Calculated properties

Formula  Space group  Functional  Result
Pd3PtSe8  R-3m  r2SCAN+rVV10  Pd 4d contribution to N(EF) in states per eV per Pd atom 0.12; Pt 5d contribution to N(EF) in states per eV per Pt atom 0.019; Se 4p contribution to N(EF) in states per eV per Se atom 0.19
BaCu₃Si₂  No. 12  r²SCAN  Ba 5d contribution to N(EF) in states per eV per Ba atom 0.36; Cu 3d contribution to N(EF) in states per eV per Cu atom 0.12; Si 3p contribution to N(EF) in states per eV per Si atom 0.45
body-centered cubic As  -  r²SCAN  As 4s contribution to N(EF) in states per eV per As atom 0.035; As 4p contribution to N(EF) in states per eV per As atom 0.46
IrO₂F  No. 9  r²SCAN  Ir 5d contribution to N(EF) in states per eV per Ir atom 0.28; O 2p contribution to N(EF) in states per eV per O atom 0.13; F 2p contribution to N(EF) in states per eV per F atom 0.025
ScRhBi₂  No. 129  r²SCAN  Sc 3d contribution to N(EF) in states per eV per Sc atom 0.54; Rh 4d contribution to N(EF) in states per eV per Rh atom 0.72; Bi 6s contribution to N(EF) in states per eV per Bi atom 0.027; Bi 6p contribution to N(EF) in states per eV per Bi atom 0.32
V₆CoRh  No. 200  r²SCAN  V 3d contribution to N(EF) in states per eV per V atom 0.56; Co 3d contribution to N(EF) in states per eV per Co atom 0.63; Rh 4d contribution to N(EF) in states per eV per Rh atom 0.17
Zr3Fe4As4  Pm  r²SCAN  Zr 4d contribution to N(EF) in states per eV per Zr atom 0.36; Fe 3d contribution to N(EF) in states per eV per Fe atom 0.39; As 4s contribution to N(EF) in states per eV per As atom 0.007; As 4p contribution to N(EF) in states per eV per As atom 0.073
LaY₃Al₄  No. 123  r²SCAN  La 5d contribution to N(EF) in states per eV per La atom 0.39; La 4f contribution to N(EF) in states per eV per La atom 0.077; Y 4d contribution to N(EF) in states per eV per Y atom 0.37; Al 3p contribution to N(EF) in states per eV per Al atom 0.15
Sr₂CuGa₃  No. 69  r²SCAN  Sr 4d contribution to N(EF) in states per eV per Sr atom 0.29; Cu 3d contribution to N(EF) in states per eV per Cu atom 0.078; Ga 4s contribution to N(EF) in states per eV per Ga atom 0.028; Ga 4p contribution to N(EF) in states per eV per Ga atom 0.49
Mg₄NbPt₅  No. 123  r²SCAN  Nb 4d contribution to N(EF) in states per eV per Nb atom 1.01; Pt 5d contribution to N(EF) in states per eV per Pt atom 0.21
MgTi₃Zn₄  No. 47  r²SCAN  Ti 3d contribution to N(EF) in states per eV per Ti atom 0.81; Zn 3d contribution to N(EF) in states per eV per Zn atom 0.010
Pt3AgB  C2/m  r²SCAN  Pt 5d contribution to N(EF) in states per eV per Pt atom 0.35; Ag 4d contribution to N(EF) in states per eV per Ag atom 0.055; B 2p contribution to N(EF) in states per eV per B atom 0.16
PrPdP  P63/mmc  r²SCAN  Pr 5d contribution to N(EF) in states per eV per Pr atom 0.55; Pd 4d contribution to N(EF) in states per eV per Pd atom 0.091; P 3p contribution to N(EF) in states per eV per P atom 0.11
YCu2Zn3  P6/mmm  r²SCAN  Y 4d contribution to N(EF) in states per eV per Y atom 1.11; Cu 3d contribution to N(EF) in states per eV per Cu atom 0.095; Zn 3d contribution to N(EF) in states per eV per Zn atom 0.010
FeNi₃Ga₂  No. 164  r²SCAN  Fe 3d contribution to N(EF) in states per eV per Fe atom 0.92; Ni 3d contribution to N(EF) in states per eV per Ni atom 0.63; Ga 4s contribution to N(EF) in states per eV per Ga atom 0.053; Ga 4p contribution to N(EF) in states per eV per Ga atom 0.24
Y₃Mg₃PdAu₂  No. 189  r²SCAN  Y 4d contribution to N(EF) in states per eV per Y atom 1.33; Pd 4d contribution to N(EF) in states per eV per Pd atom 0.16; Au 5d contribution to N(EF) in states per eV per Au atom 0.067